Simulation summary

1. tantalum(V) oxide [No. 59], ε_biax = +2.4% in the (001) plane, all other strains zero: PBEsol strain energy 26.51 meV atom⁻¹, average in-plane stress (tensile positive) 12.45 GPa
2. Ba1 Mg1 S4 Si1 [No. 40]: HSE06 computed smallest direct gap 4.76 eV
3. Be1 Hg1 S2 [No. 160]: PBE (remark: doubtful: it includes the strain energy of another functional's geometry) formation enthalpy -0.5 eV atom⁻¹
4. SnSe grown at 300 °C (anion share 1) with Na at a doping level of 10^18.65 cm⁻³: r²SCAN (remark: an upper limit) log10 of the compensating charge density in e/cm³ 12
5. Ag1 Co1 F6 Li1 [No. 7]: a study of an altermagnet's splitting in HSE06 (with r²SCAN's k-mesh correction) (remark: from a coarse k-mesh) average altermagnetic spin splitting (HSE06) 0.043 eV
6. zinc indium selenide [No. 82]: at 0 K, r²SCAN+rVV10 maximum clamped Pockels coefficient r^S 4.43 pm/V, maximum clamped electro-optic figure of merit n³r 80.0 pm/V, constant-strain n³r normalised by the permittivity along the field for the most favourable direction 7.80 pm/V
7. rock salt niobium(IV) carbide, ε_biax = +3% in the (001) plane, all other strains zero: PBEsol+SOC DOS within ~0.2 eV of E_F 0.384 states/eV per atom, average electron speed at the Fermi level 7.741 10⁵ m/s
8. normal spinel Mg2SnO4 [Fd-3m]: HSE06@PBE computed minimum vertical band gap 3.709 eV
9. C1 I4 Y3 [No. 12]: r²SCAN+rVV10, from the Fermi surface ⟨ω_p⟩ 1.65 eV
10. Cs2HfSe3 [C2/m]: PBE formation enthalpy -1.3 eV atom⁻¹
11. In1 Sb1 Te3 [No. 160], freestanding sheet, 3-layer slab: PBE+D3(BJ) cleavage energy 0.5 J/m^2
12. Cs1 Hg3 Rb3 [No. 176]: r²SCAN, from the optical spectrum intraband plasma frequency 2.03 eV
13. zinc-blende BeSe [F-43m], at 12 GPa: GFN1-xTB (tight binding) volume 15 Å3/atom
14. CuZn2GaPoTe3 [Pmn21]: r²SCAN formation enthalpy -0.4 eV atom⁻¹
15. Tl2AgCuI4 [I-42m]: r²SCAN computed smallest direct gap 1.33 eV
16. NaLaTiReO6 [P21]: HSE06 net magnetic moment μ 0.0 Bohr magnetons per atom
17. NbMo2Co2B5 [Cmcm]: r²SCAN crystallographic density D_x 8.04 g/cm^3, energy relative to the most stable decomposition products 122 meV atom⁻¹, cohesive energy of the solid 6.20 eV atom⁻¹, Fermi-level density of states 0.47 per eV per atom
18. Ni1 Sn6 Y2 [No. 65]: r²SCAN crystallographic density D_x 7.23 g/cm^3, energy relative to the most stable decomposition products -10 meV atom⁻¹, cohesive energy of the solid 4.10 eV atom⁻¹, Fermi-level density of states 0.32 per eV per atom
19. F1 Fe2 O4 Si1 [No. 15]: r²SCAN+U volume 12 Å3/atom
20. layered hexagonal aluminium nitride, (10-10) surface, film 8.6 angstroms in thickness: revPBE+D3 surface ionization potential (IP) 4.7 eV [experiment: AlN (P63mc): surface ionisation energy 9.5 eV (air-exposed epitaxial film, unchanged after sputter and anneal, synchrotron ARUPS)]
21. ordered AlP0.75As0.25 [No. 160], Sb dopant on an As site (Sb_As), site fraction 1/4: mBJ computed largest eigenvalue gap in the neighborhood of the Fermi level 1.525 eV, computed energy of the lowest unoccupied state relative to the highest occupied state 1.525 eV
22. zinc blende indium monoantimonide: PBEsol empirically estimated Vickers hardness 3.130 GPa, v_L (polycrystal) 3.521 km/s, polycrystalline shear wave velocity 1.913 km/s, Debye characteristic temperature from elastic data 194.8 K [experiment: Vickers hardness 220 kgf/mm² (sphalerite, square pyramid, H50), longitudinal speed of sound 3.7 km/s, transverse speed of sound 1.91 km/s (293 K), Debye temperature 204 K (sphalerite, 300 K)]
23. S4 Sc1 Ta1 [No. 10]: r²SCAN net magnetic moment μ 0.0 Bohr magnetons per atom
24. Zr5Pb3Se [P63/mcm]: phonons alone in r²SCAN, at 300 K electron mean free path at 300 K 7.8 nm